Calculated properties

Calculations on C15 ZrCo2 (Fd-3m) with DFT-r2SCAN yield a volume of the unit cell of 335.0 Å³ and a number of atoms in the cell of 24. Calculations on MgAuSb (F-43m) with TM yield a cell volume V of 266.3 Å³ and a number of atoms in the cell of 12. With r2SCAN+rVV10, we obtain for Rb3Pm2DyTe6 (C2/m) a unit-cell volume of 906.5 Å³ and a number of atoms in the cell of 24. With r2SCAN+rVV10, we obtain for MoO3-II (P21/m) a unit cell volume (8 atoms) of 98.80 Å³. With optB86b-vdW, we obtain for TeSe2 (C2/m) (remark: doubtful: it relaxed to a cell whose proportions differ from the given one's by over 8%) a cell volume (6 atoms) of 161.4 Å³. With HSE06+D3, we obtain for MgTeO3 (R-3) a conventional cell volume (hexagonal axes, 30 atoms) of 424.5 Å³ and a volume per atom of 14.15 Å³. With r2SCAN+rVV10, we obtain for YIn11N12 (P3m1) a volume of the conventional unit cell (Z = 1) of 371.0 Å³. Calculations on ordered Ga0.625Al0.375Sb (R3m) with DFT-r2SCAN yield a volume of the unit cell (hexagonal axes) of 1399 Å³, a number of atoms in the cell of 48 and a volume per atom of 29.14 Å³. With SevenNet-0 (machine-learned potential), we obtain for SrY2Si2 (P4mm) (remark: doubtful: it relaxed to a cell whose proportions differ from the given one's by over 8%) a cell volume (Z = 1) of 180.6 Å³. Calculations on tetragonal Nb5Ge3 with DFT-PBE yield a cell volume V (32 atoms) of 541.5 Å³. With DFT-r2SCAN, we obtain for Y3Sc2AlN6 (Pmm2) a unit cell volume (Z = 1) of 151.7 Å³. With DFT-PBEsol, we obtain for Ni2AsBi (P-6m2) a unit-cell volume of 65.51 Å³ and a number of atoms in the cell of 4.